{"compound": "BaIrP", "space_group": "P213", "system": "Cu at infinite dilution", "method": "r2SCAN meta-GGA", "remark": "it replaces Ir; with a chemical potential of -0.79 eV for the replaced atom", "impurity solution energy relative to its pure element [eV]": -0.04}
{"compound": "rock salt TiC", "system": "dilute fluorine dopant on a carbon site", "method": "r2SCAN meta-GGA", "remark": "with a chemical potential of -0.93 eV for the replaced atom", "impurity solution energy relative to its pure element [eV]": -4.87}
{"compound": "Ti5NiSb3", "space_group": "P63/mcm", "system": "dilute Si solute", "method": "r2SCAN meta-GGA", "remark": "it replaces Ni; with a chemical potential of -0.71 eV for the replaced atom", "impurity solution energy relative to its pure element [eV]": -1.83}
{"compound": "TiW7", "space_group": "P4/mmm", "system": "Hf at infinite dilution", "method": "r2SCAN meta-GGA", "remark": "it replaces Ti; with a chemical potential of -0.36 eV for the replaced atom", "impurity solution energy relative to its pure element [eV]": 0.26}
{"compound": "Ta3S2", "space_group": "Aem2", "system": "dilute oxygen dopant on a sulfur site", "method": "r2SCAN meta-GGA", "remark": "with a chemical potential of -2.18 eV for the replaced atom", "impurity solution energy relative to its pure element [eV]": -3.88}
{"compound": "RuO2", "space_group": "P42/mnm", "system": "dilute Si solute", "method": "r2SCAN meta-GGA", "remark": "it replaces Ru; with a chemical potential of -1.38 eV for the replaced atom", "impurity solution energy relative to its pure element [eV]": -5.57}
{"compound": "Sc4SeS2", "space_group": "R-3m", "system": "dilute oxygen dopant on a sulfur site", "method": "r2SCAN meta-GGA", "remark": "with a chemical potential of -4.25 eV for the replaced atom", "impurity solution energy relative to its pure element [eV]": -5.40}
{"compound": "Ti3Te4", "space_group": "C2/m", "system": "Al at infinite dilution", "method": "r²SCAN+rVV10", "remark": "it replaces Ti; with a chemical potential of -0.99 eV for the replaced atom", "impurity solution energy relative to its pure element [eV]": 0.31}
{"compound": "LaB2C2", "space_group": "P4/mbm", "system": "dilute nitrogen dopant on a carbon site", "method": "r2SCAN meta-GGA", "remark": "with a chemical potential of -0.46 eV for the replaced atom", "impurity solution energy relative to its pure element [eV]": -1.38}
{"compound": "V3CP", "space_group": "Cmcm", "system": "Ba at infinite dilution", "method": "r2SCAN meta-GGA", "remark": "it replaces P; with a chemical potential of -1.99 eV for the replaced atom", "impurity solution energy relative to its pure element [eV]": 5.86}
{"compound": "ScMnSi2", "space_group": "Pbam", "system": "dilute boron dopant on a silicon site", "method": "r2SCAN meta-GGA", "remark": "with a chemical potential of -0.14 eV for the replaced atom", "impurity solution energy relative to its pure element [eV]": 0.96}
{"compound": "CaAuBi", "space_group": "F-43m", "system": "dilute Hf solute", "method": "r²SCAN+rVV10", "remark": "it replaces Ca; with a chemical potential of -2.34 eV for the replaced atom", "impurity solution energy relative to its pure element [eV]": 0.20}